DFT results

- orthorhombic GdBCO: DFT-r2SCAN size of the Gd NMR quadrupolar coupling CQ 199 MHz, Gd NQR frequency ν_NQR (highest line) 104 MHz
- hexagonal thallium (space group #194): DFT-r2SCAN C_abs/V of a small sphere in water (400–700 nm) 8.4 μm²/μm³, C_abs/V of a small sphere in water (700–1350 nm) 2.9 μm²/μm³
- B2 MnRh(211) surface: DFT-r2SCAN E_surf 2.19 J/m2
- Cs4SrSn3Se9 (space group R3): DFT-HSE06 high-frequency dielectric constant 4.77, refractive index 2.18, birefringence Δn 0.005, normal-incidence reflectance below the band gap 0.138, clamped-ion polarisability 78.9 Å³ per formula unit
- CdLa3O (space group Pm-3m), +2% uniaxial strain along [110]: DFT-PBEsol strain-induced change in total energy 2.535 meV/atom, applied uniaxial stress (σ > 0 for tension) 1.671 GPa
- Sc5Sb4Se (space group Immm): DFT-r2SCAN density of states within about 0.2 eV of the Fermi energy 0.258 states/eV per atom
- amorphous lanthanum tantalum zirconium tellurium oxide (La₀.₅₉Ta₀.₃₁Zr₀.₀₅Te₀.₀₅O₁.₈₆): r2SCAN+rVV10 (remark: a learned potential made the glass) minimum thermal conductivity κ_min at 300 K from the Cahill model 0.73 W/(m·K), high-temperature k_min from the Cahill model 0.79 W/(m·K), longitudinal sound velocity vl 4.31 km/s, transverse sound velocity vt 2.19 km/s
- rhombohedral AlHf₃Ru₄ (space group #166): DFT-r2SCAN volume 16.0 Å^3/atom
- Y2Pt4GaPb (space group P-3m1): DFT-PBEsol enthalpy of formation -0.88 eV/atom
- BaCo2(P2O7)2 (space group P-1): r2SCAN+U elastic constant C45 0.8 GPa, elastic constant C46 -1.5 GPa, elastic constant C56 -0.8 GPa
- orthorhombic AsGeS (space group #52), P-on-S substitution (P_S): r2SCAN+rVV10 with HSE06 band edges transition level ε(+1/0) measured from the VBM 0.68 eV, transition level ε(+1/0) measured down from the CBM 1.91 eV, transition level ε(0/−1) measured from the VBM 1.15 eV, transition level ε(0/−1) measured down from the CBM 1.44 eV
- LaHfCu (space group P4/nmm): DFT-r2SCAN size of the Hf NMR quadrupolar coupling CQ 1374 MHz, Hf NQR frequency ν_NQR (highest line) 294 MHz, EFG Vzz (Cu) -3.12 ×10²¹ V/m², quadrupole asymmetry parameter for copper 0.00, size of the Cu NMR quadrupolar coupling CQ 16.6 MHz, Cu NQR frequency ν_NQR (highest line) 8.29 MHz
- hexagonal iridium monoboride (space group #194): DFT-r2SCAN compression modulus 335 GPa
- Fr2LiSmI6 (space group Fm-3m): r2SCAN+rVV10 conduction-band effective mass 1.20 m₀
- tetragonal Pd₅Rh (space group #123), -2% biaxial strain in the (100) plane: rev-vdW-DF2 theoretical band gap 0.00 eV
- BaCdPo2 (space group Pnma): HSE06+D3 enthalpy of formation -1.05 eV/atom
- chalcopyrite-type ZnSnSb₂ (110)/tetragonal HgCdTe₂ (100) [zincblende (110)] heterointerface, lattice match 2: DFT-HSE06 (remark: not checked against measurements) band offset VBM(ZnSnSb₂) − VBM(HgCdTe₂) 0.58 eV, band offset CBM(ZnSnSb₂) − CBM(HgCdTe₂) 0.49 eV
- orthorhombic AsBiSSn (space group #25): r2SCAN+rVV10 EFG Vzz (Sn) -13.4 ×10²¹ V/m², quadrupole asymmetry parameter for tin 0.22, EFG Vzz (Bi) 35.3 ×10²¹ V/m², quadrupole asymmetry parameter for bismuth 0.20, size of the Bi NMR quadrupolar coupling CQ 360 MHz, Bi NQR frequency ν_NQR (highest line) 59.9 MHz
- polar orthorhombic ZrO₂ (110) covered by cubic ScAl₃ (110): r2SCAN+rVV10 with HSE06 band edges (remark: this method failed a lab check: a barrier's change between two metals on one substrate) barrier height ΦBn 1.25 eV, barrier height ΦBp 4.25 eV
- C12H18N8O6 (space group P-1): r2SCAN+rVV10 average QTAIM atomic volume of C 8.3 Å³, average QTAIM atomic volume of H 4.9 Å³, average QTAIM atomic volume of O 16.0 Å³, average QTAIM atomic volume of N 11.8 Å³
- rhombohedral FeNa₃O₁₂S₃ (space group #148): r2SCAN+U elastic constant C11 71.1 GPa, elastic constant C12 27.0 GPa, elastic constant C13 29.1 GPa, elastic constant C33 101 GPa, elastic constant C44 16.0 GPa, elastic constant C14 -5.9 GPa
- monoclinic C₂H₃CuClN (space group #11), on the lattice of C2H3AuClN: rVV10 lowest Γ-point phonon frequency excluding acoustic modes (imaginary reported as negative) 29.32 cm^-1
- WRh2Ir (space group Cmcm): DFT-r2SCAN C_abs/V of a small sphere in water (400–700 nm) 5.5 μm²/μm³, C_abs/V of a small sphere in water (700–1350 nm) 3.1 μm²/μm³
- monoclinic As₂O₁₀Ti₂Zn (space group #14): r2SCAN+rVV10 total magnetic moment per atom 0.00 μB per atom